DFT (r2SCAN) predicts that orthorhombic Mg₆Pt₈ZnCd in Cmmm has a volume of the unit cell of 495.9 Å³, a number of formula units Z of 2 and a volume per atom of 15.50 Å³.

DFT-PBEsol gives monoclinic InGa₂SbAs₂ in Cm a volume of the unit cell (Z = 2) of 316.4 Å³.

DFT (r2SCAN) gives tetragonal Ti₂Ge in I4/mcm a volume of the unit cell of 193.8 Å³, a number of atoms in the cell of 12 and a volume per atom of 16.15 Å³.

DFT (r2SCAN) gives rhombohedral AuGaSiF₆ in R3m a volume of the unit cell (hexagonal axes, 27 atoms) of 437.4 Å³.

hybrid DFT (HSE06) gives CaMg2CdTe3Se in Fmm2 a volume of the unit cell of 866.6 Å³ and a number of formula units Z of 4.

PET-MAD-S 1.6 (machine-learned potential) gives orthorhombic MgZn₂Se₃ in Pmn2₁ a volume of the unit cell (Z = 2) of 286.5 Å³ and a volume per atom of 23.88 Å³.

r2SCAN+rVV10 gives orthorhombic Ac₃AlS₆ in Cmc2₁ a volume of the unit cell of 1128 Å³ and a number of formula units Z of 4.

r2SCAN0 predicts that α-MoSi₂ has a volume of the unit cell (6 atoms) of 78.60 Å³.

PET-OMat-S (machine-learned potential) predicts that monoclinic Fe₂CoPt₃ in P2/m has a volume of the unit cell (6 atoms) of 83.05 Å³ and a volume per atom of 13.84 Å³.

DFT (r2SCAN) gives orthorhombic Li₃BiO₄ in Pnma a volume of the unit cell (Z = 4) of 394.6 Å³.

DFT-PBEsol predicts that face-centered cubic Sn has a volume of the unit cell (4 atoms) of 105.9 Å³ and a volume per atom of 26.47 Å³.

r2SCAN+rVV10 predicts that orthorhombic CsTlHI₃ in Cmcm has a volume of the unit cell (Z = 4) of 1040 Å³.